Calculations on KAgSe (space group P6_3/mmc) with r2SCAN yield a minimum optical phonon frequency ω_min at the Γ point (imaginary modes negative) of 45.49 1/cm.